DFT results

Crystal	Symmetry	System	Method	Remark	Result
K$_{2}$S$_{2}$O$_{8}$	P$\bar{1}$	-	r2SCAN shifted to the HSE06 gap	-	energy at which direct absorption first reaches 1 per micrometre 6.38 eV; calculated absorption threshold measured from the band-gap energy 0.05 eV; energy at which direct absorption first reaches 10 per micrometre 7.58 eV; direct optical absorption coefficient α at λ = 589 nm 0.00 per μm; ideal solar cell efficiency η (thickness L = 0.5 μm, direct absorption) 0.0 %
3R-MoTe$_{2}$	-	$\mathrm{O_{Te}}$ defect, 3a site, fractional coordinates 0, 0, 0.25, growth limit where the defect forms most readily	r2SCAN+rVV10 with HSE06 band edges	-	defect formation enthalpy with the Fermi energy at midgap 1.04 eV
high-temperature monoclinic BiPO$_{4}$	-	-	r2SCAN meta-GGA	-	upper limit of the phonon spectrum 1163 1/cm; ω$_{LO}$,max at Γ 1163 1/cm; DOS-weighted average phonon frequency ω$_{av}$ 442 1/cm; Debye temperature θ$_{D}$ from the average phonon frequency 848 K; maximum phonon gap width Δω$_{max}$ 300 1/cm; ZPE 82.2 meV atom⁻¹
ThCdNAs	R$\bar{3}$m	+0.75% uniaxial strain parallel to [11$\bar{2}$0]	HSE06 hybrid DFT	without LO-TO splitting	highest phonon wavenumber at q = 0 (without LO–TO splitting) 555 1/cm
CdZnGe$_{2}$P$_{4}$	I$\bar{4}$	-	r2SCAN+rVV10	-	net magnetic moment μ 0.00 Bohr magnetons per atom
Sc$_{6}$NiZn$_{5}$	Cmmm	-	r2SCAN meta-GGA	-	rigidity modulus 49.4 GPa; modulus of elasticity 125 GPa; lateral contraction ratio ν 0.26; density ρ 5.05 g/cm³; modulus of hydrostatic compression 87.0 GPa; universal elastic anisotropy (A$_{U}$) 0.90
Ca$_{2}$Zn$_{3}$Ga$_{4}$Si	C222	$\mathrm{Li_{Ga}}$ defect (site 2 of 3), 1 out of 12	r2SCAN+SOC	-	density of states within about 0.4 eV of the Fermi energy 0.267 states/eV per atom
C9H14N2O2S2	P-1	-	r2SCAN+rVV10	-	energy above the hull (EAH) 191 meV atom⁻¹; cohesive energy E$_{c}$ 4.46 eV per atom; density ρ 1.47 g/cm³
Cu$_{2}$PdGe	I$\bar{4}$m2	-	r2SCAN meta-GGA	-	lightness in the CIE L*a*b* color space 79; color coordinate a* 3; b* 3; CIELAB chroma 4
P41212 SiO2(001) on Fm-3m Ni(100)	-	-	r2SCAN+rVV10	an idealized interface; this method failed its lab check	inverse interface capacitance (electronic and ionic response) -2.4 m²/F; added EOT (electronic + ionic response) -0.8 angstrom
Pd$_{5}$InGe	P4/mmm	-	r2SCAN meta-GGA	-	reflectivity (450 nm) 60 %; reflectivity (550 nm) 63 %; reflectivity (633 nm) 66 %; reflectivity (650 nm) 66 %
YSc2AlS6	R3	at 300 K	r2SCAN meta-GGA	-	lattice thermal conductivity (k$_{L}$) 3.4 W m-1 K-1; isotopically pure κ$_{ph}$ 3.4 W m-1 K-1; lattice contribution to the thermal conductivity with 100 nm grains 2.2 W m-1 K-1; lattice contribution to the thermal diffusivity 1.9 mm²/s; heat capacity at constant volume (C$_{v}$) 1.76 MJ/(m³ K); anharmonic phonon linewidth as a percentage of phonon frequency (weighted by heat capacity) 2.3
MnFeTe$_{2}$	P$\bar{4}$m2	-	HSE06 hybrid DFT	-	calculated monolayer energy gap 1.73 eV
Fe2O(O2)2	I422	-	HSE06 hybrid DFT	-	HSE06-calculated average altermagnetic (AM) splitting of opposite-spin bands 0.076 eV
Nb$_{2}$Te$_{5}$	P2$_{1}$/m	-	r2SCAN meta-GGA	-	heat of formation -0.47 eV per atom
Ca$_{7}$Pm$_{5}$Tl$_{2}$Sn$_{2}$N$_{4}$	P2/m	(110) facet	r2SCAN+rVV10	-	γ$_{surf}$ 1.12 J/m²
Zr$_{6}$VGa$_{2}$	P$\bar{6}$2m	-	r2SCAN meta-GGA	-	reflectivity (450 nm) 48 %; reflectivity (550 nm) 54 %; reflectivity (633 nm) 57 %; reflectivity (650 nm) 57 %
hexagonal NbN (10$\bar{1}$0) on top of ZnCr$_{2}$O$_{4}$ (110), lattice match 3	-	-	r2SCAN+rVV10	this method failed a lab check: work of separation	interface separation energy 1.20 J/m²
Rh$_{2}$ZnIn	P4/mmm	+2% biaxial strain parallel to (110)	r2SCAN meta-GGA	-	lowest zone-center optical phonon frequency (negative if imaginary) 112.2 1/cm
V$_{3}$CAs	Cmcm	-	r2SCAN+rVV10	-	rigidity modulus 89 GPa; modulus of elasticity 234 GPa
Ta$_{3}$B$_{4}$ contact to AlN (10$\bar{1}$0)	-	-	r2SCAN meta-GGA	-	interface energy E$_{int}$ 2.76 J/m²
Cs2PtC2	P-3m1	at 600 K	r2SCAN meta-GGA	-	median phonon group velocity (heat-carrying modes, κ$_{max}$ direction) 6.2 km/s; median τ$_{ph}$ (heat carriers, highest-κ direction) 1.2 ps
In$_{2}$Pb	Fm$\bar{3}$m	-	DFT-LDA	without LO-TO splitting	highest phonon wavenumber at q = 0 (without LO–TO splitting) 93 1/cm
K$_{2}$AgP	Cmcm	-	r2SCAN + SOC	-	r2SCAN-calculated gap including spin-orbit effects 1.45 eV
Ta$_{2}$PtSe$_{7}$	C2/m	(100) facet, top layer Se, then Se and Se	r2SCAN+rVV10	-	cleavage energy E$_{cl}$ 23.7 meV Å⁻²; mean in-plane tensile surface stress 0.0 N/m
WCr$_{2}$Al	Imm2	-	r2SCAN meta-GGA	-	abs(m$_{spin}$) on W (SOC) 0.71 μ_B
Na$_{2}$YBiSe$_{4}$	P2/m	-	GGA-PBEsol	-	heat of formation -1.22 eV per atom
AgCd$_{2}$AlTe$_{4}$	I$\bar{4}$2m	external pressure of 1.5 GPa	r2SCAN+D3(BJ)-ATM	-	calculated band-gap energy 1.51 eV
Li4Pu3ZrSe8	R-3m	-	r2SCAN meta-GGA	-	net magnetization 0.50 T; spin polarization ratio at the Fermi level 100 %
KGdMgS$_{3}$	P2$_{1}$/m	-	r2SCAN+rVV10 shifted to the HSE06 gap	-	long-wavelength refractive index 2.05; high-frequency relative permittivity 4.20; real refractive index (589 nm) 2.13; birefringence in the long-wavelength limit 0.110; birefringence at 589 nm 0.132; V-number 17
TmIrGe	Pnma	-	r2SCAN meta-GGA	-	bulk modulus 154 GPa
LaOI/CdI$_{2}$ heterobilayer	-	-	HSE06 with r2SCAN's spin-orbit shift	-	calculated energy gap of CdI$_{2}$ 3.12 eV; calculated energy gap of LaOI 4.50 eV